Calculated properties

1. AuCu5I6 (space group P3m1): PBEsol conventional cell volume (Z = 1) 331.3 Å³, volume per atom 27.61 Å³
2. alpha-sodium metathioantimonite: revPBE+D3 cell volume V 354.6 Å³, number of formula units Z 4
3. Ba2Sr3Ca4 (space group C2/m): MACE-MPA-0 (machine-learned potential) cell volume V (Z = 2) 919.2 Å³, volume per atom 51.06 Å³
4. Nb2Pt3 (space group Immm): r²SCAN unit cell volume (Z = 2) 160.7 Å³
5. NiAuSn4 (space group P4/mmm): r²SCAN unit cell volume 136.1 Å³, number of atoms in the cell 6, volume per atom 22.68 Å³
6. VZn (space group Cmme): r²SCAN conventional cell volume 107.9 Å³, number of formula units Z 4
7. MnWCr10 (space group P-1): r²SCAN conventional cell volume (12 atoms) 140.3 Å³, volume per atom 11.69 Å³
8. Hf2SnN MAX phase: PBE unit-cell volume (Z = 2) 135.0 Å³
9. Ta2CrOs (space group P4/mmm): HSE06 unit-cell volume (4 atoms) 60.79 Å³, volume per atom 15.20 Å³
10. FePdPt3 (space group Cm): MACE-MPA-0 (machine-learned potential) unit cell volume 149.9 Å³, number of formula units Z 2
11. NpN2 (space group Fm-3m): r²SCAN volume of the conventional unit cell (12 atoms) 142.4 Å³
12. ZnCd2S2Se (space group I4mm): MACE-MPA-0 (machine-learned potential) cell volume 247.9 Å³, number of formula units Z 2, volume per atom 20.66 Å³
13. Fr2MgZnI6 (space group P-3m1): PBEsol cell volume V 394.0 Å³, number of formula units Z 1
14. IrSiP (space group Pmn2_1): r²SCAN unit cell volume 91.08 Å³, number of formula units Z 2
15. Zr4C3N (space group Pm-3m): r²SCAN volume of the unit cell (Z = 1) 102.5 Å³
16. Ba3Al2P4 (space group Pnma): r²SCAN cell volume (Z = 4) 985.7 Å³, volume per atom 27.38 Å³